Calculated properties

We ran r²SCAN on orthorhombic La₂Ru₃Ge₅ in Ibam and found that its plasma frequency is 1.49 eV, its v_F,rms is 3.19 ×10⁵ m/s, its ρλ is 77.8 ×10⁻¹⁶ Ω m², its minimum plasma energy ħω_p is 1.01 eV, its Drude plasma energy (maximum over directions) is 1.89 eV and its ρ × λ (best axis) is 54.4 ×10⁻¹⁶ Ω m².
We ran r²SCAN on NbW2Mo in F-43m and found that its plasma frequency is 7.00 eV, its v_F,rms is 8.05 ×10⁵ m/s and its ρλ is 8.92 ×10⁻¹⁶ Ω m².
We ran r²SCAN on tetragonal Zr₅TaGe₄ in P4/m and found that its plasma frequency is 3.44 eV, its v_F,rms is 3.78 ×10⁵ m/s, its ρλ is 16.3 ×10⁻¹⁶ Ω m², its minimum plasma energy ħω_p is 3.42 eV, its Drude plasma energy (maximum over directions) is 3.46 eV and its ρ × λ (best axis) is 16.2 ×10⁻¹⁶ Ω m².
When orthorhombic ZrMoGa in Imma is calculated with r²SCAN, the plasma frequency is 4.32 eV, the v_F,rms is 4.19 ×10⁵ m/s, the ρλ is 11.9 ×10⁻¹⁶ Ω m², the minimum plasma energy ħω_p is 4.04 eV, the Drude plasma energy (maximum over directions) is 4.54 eV and the ρ × λ (best axis) is 10.8 ×10⁻¹⁶ Ω m².
We ran r²SCAN on cubic Ca₂PdAu in Fm3̄m and found that its plasma frequency is 5.62 eV, its v_F,rms is 7.15 ×10⁵ m/s and its ρλ is 12.8 ×10⁻¹⁶ Ω m².
We ran r²SCAN+rVV10 on orthorhombic AuScSnTe₃ in Cmcm and found that its plasma frequency is 1.29 eV, its v_F,rms is 4.14 ×10⁵ m/s, its ρλ is 127 ×10⁻¹⁶ Ω m², its minimum plasma energy ħω_p is 1.01 eV, its Drude plasma energy (maximum over directions) is 1.57 eV and its ρ × λ (best axis) is 80.0 ×10⁻¹⁶ Ω m².
When orthorhombic Y₂Rh₅Zn₅ in Pmmm is calculated with r²SCAN, the plasma frequency is 4.19 eV, the v_F,rms is 4.54 ×10⁵ m/s, the ρλ is 14.6 ×10⁻¹⁶ Ω m², the minimum plasma energy ħω_p is 2.73 eV, the Drude plasma energy (maximum over directions) is 5.88 eV and the ρ × λ (best axis) is 8.16 ×10⁻¹⁶ Ω m².
When Y2Mg2Ni15 in R-3m is calculated with r²SCAN, the plasma frequency is 3.28 eV, the v_F,rms is 2.60 ×10⁵ m/s, the ρλ is 14.7 ×10⁻¹⁶ Ω m², the minimum plasma energy ħω_p is 3.13 eV, the Drude plasma energy (maximum over directions) is 3.35 eV and the ρ × λ (best axis) is 14.6 ×10⁻¹⁶ Ω m².
We ran r²SCAN on SrNiPN in P4/nmm and found that its plasma frequency is 3.65 eV, its v_F,rms is 4.42 ×10⁵ m/s, its ρλ is 16.6 ×10⁻¹⁶ Ω m², its minimum plasma energy ħω_p is 1.75 eV, its Drude plasma energy (maximum over directions) is 4.29 eV and its ρ × λ (best axis) is 12.0 ×10⁻¹⁶ Ω m².
We ran r²SCAN on orthorhombic ScCoAs in Pnma and found that its plasma frequency is 1.12 eV, its v_F,rms is 1.99 ×10⁵ m/s, its ρλ is 90.4 ×10⁻¹⁶ Ω m², its minimum plasma energy ħω_p is 0.83 eV, its Drude plasma energy (maximum over directions) is 1.30 eV and its ρ × λ (best axis) is 71.2 ×10⁻¹⁶ Ω m².
We ran r²SCAN+rVV10 on rhombohedral CrTi₃S₈ in R3̄m and found that its plasma frequency is 2.27 eV, its v_F,rms is 3.47 ×10⁵ m/s, its ρλ is 35.0 ×10⁻¹⁶ Ω m², its minimum plasma energy ħω_p is 1.12 eV, its Drude plasma energy (maximum over directions) is 2.66 eV and its ρ × λ (best axis) is 26.4 ×10⁻¹⁶ Ω m².
We ran r²SCAN on MgAl3 in P63/mmc and found that its plasma frequency is 8.66 eV, its v_F,rms is 11.6 ×10⁵ m/s, its ρλ is 7.97 ×10⁻¹⁶ Ω m², its minimum plasma energy ħω_p is 8.37 eV, its Drude plasma energy (maximum over directions) is 9.20 eV and its ρ × λ (best axis) is 7.03 ×10⁻¹⁶ Ω m².
When Ti5RuIr4 in P4/mmm is calculated with r²SCAN, the plasma frequency is 5.25 eV, the v_F,rms is 4.15 ×10⁵ m/s, the ρλ is 7.81 ×10⁻¹⁶ Ω m², the minimum plasma energy ħω_p is 3.63 eV, the Drude plasma energy (maximum over directions) is 5.90 eV and the ρ × λ (best axis) is 6.23 ×10⁻¹⁶ Ω m².
When SrIrGaAl3 in Pmma is calculated with r²SCAN, the plasma frequency is 3.95 eV, the v_F,rms is 6.41 ×10⁵ m/s, the ρλ is 21.4 ×10⁻¹⁶ Ω m², the minimum plasma energy ħω_p is 3.08 eV, the Drude plasma energy (maximum over directions) is 4.51 eV and the ρ × λ (best axis) is 17.1 ×10⁻¹⁶ Ω m².
When tetragonal Ti₃FeCo₂ in P4/mmm is calculated with r²SCAN, the plasma frequency is 4.35 eV, the v_F,rms is 4.46 ×10⁵ m/s, the ρλ is 12.1 ×10⁻¹⁶ Ω m², the minimum plasma energy ħω_p is 4.22 eV, the Drude plasma energy (maximum over directions) is 4.41 eV and the ρ × λ (best axis) is 11.6 ×10⁻¹⁶ Ω m².
When hexagonal VRhGa in P6̄2m is calculated with r²SCAN, the plasma frequency is 1.66 eV, the v_F,rms is 2.69 ×10⁵ m/s, the ρλ is 54.2 ×10⁻¹⁶ Ω m², the minimum plasma energy ħω_p is 1.46 eV, the Drude plasma energy (maximum over directions) is 1.75 eV and the ρ × λ (best axis) is 52.1 ×10⁻¹⁶ Ω m².
When hexagonal CaPd₃Zn₂ in P6/mmm is calculated with r²SCAN, the plasma frequency is 5.44 eV, the v_F,rms is 8.43 ×10⁵ m/s, the ρλ is 14.9 ×10⁻¹⁶ Ω m², the minimum plasma energy ħω_p is 3.72 eV, the Drude plasma energy (maximum over directions) is 7.82 eV and the ρ × λ (best axis) is 8.13 ×10⁻¹⁶ Ω m².
When tetragonal ZrGeTe in P4/nmm is calculated with r²SCAN, the plasma frequency is 3.45 eV, the v_F,rms is 7.25 ×10⁵ m/s, the ρλ is 31.7 ×10⁻¹⁶ Ω m², the minimum plasma energy ħω_p is 1.19 eV, the Drude plasma energy (maximum over directions) is 4.14 eV and the ρ × λ (best axis) is 22.6 ×10⁻¹⁶ Ω m².
We ran r²SCAN on monoclinic SrMg₃Ga in P2₁/m and found that its plasma frequency is 3.45 eV, its v_F,rms is 5.09 ×10⁵ m/s, its ρλ is 22.9 ×10⁻¹⁶ Ω m², its minimum plasma energy ħω_p is 2.85 eV, its Drude plasma energy (maximum over directions) is 4.14 eV and its ρ × λ (best axis) is 17.6 ×10⁻¹⁶ Ω m².
We ran r²SCAN on tetragonal V₃MoCr₂ in P4/mmm and found that its plasma frequency is 5.15 eV, its v_F,rms is 3.99 ×10⁵ m/s, its ρλ is 8.02 ×10⁻¹⁶ Ω m², its minimum plasma energy ħω_p is 3.06 eV, its Drude plasma energy (maximum over directions) is 5.92 eV and its ρ × λ (best axis) is 6.10 ×10⁻¹⁶ Ω m².
We ran r²SCAN on tetragonal CaMnGa₃ in I4̄m2 and found that its plasma frequency is 3.65 eV, its v_F,rms is 6.08 ×10⁵ m/s, its ρλ is 25.3 ×10⁻¹⁶ Ω m², its minimum plasma energy ħω_p is 1.42 eV, its Drude plasma energy (maximum over directions) is 4.36 eV and its ρ × λ (best axis) is 18.3 ×10⁻¹⁶ Ω m².
When tetragonal Y₂Ni₄AgGe₃ in P4̄m2 is calculated with r²SCAN, the plasma frequency is 4.27 eV, the v_F,rms is 4.25 ×10⁵ m/s, the ρλ is 12.1 ×10⁻¹⁶ Ω m², the minimum plasma energy ħω_p is 3.76 eV, the Drude plasma energy (maximum over directions) is 4.50 eV and the ρ × λ (best axis) is 10.7 ×10⁻¹⁶ Ω m².
We ran r²SCAN on anticotunnite Mg₂Ge and found that its plasma frequency is 2.13 eV, its v_F,rms is 5.39 ×10⁵ m/s, its ρλ is 63.5 ×10⁻¹⁶ Ω m², its minimum plasma energy ħω_p is 1.78 eV, its Drude plasma energy (maximum over directions) is 2.37 eV and its ρ × λ (best axis) is 53.0 ×10⁻¹⁶ Ω m².
When LaCrC in P4/nmm is calculated with r²SCAN+rVV10, the plasma frequency is 3.58 eV, the v_F,rms is 3.57 ×10⁵ m/s, the ρλ is 14.5 ×10⁻¹⁶ Ω m², the minimum plasma energy ħω_p is 1.95 eV, the Drude plasma energy (maximum over directions) is 4.16 eV and the ρ × λ (best axis) is 10.9 ×10⁻¹⁶ Ω m².